Calculated properties

1. tetragonal CaAu2Si2 (P4/nmm): r2SCAN reflectance (450 nm) 44 %, reflectance (550 nm) 46 %, reflectance (633 nm) 59 %, reflectance (650 nm) 60 %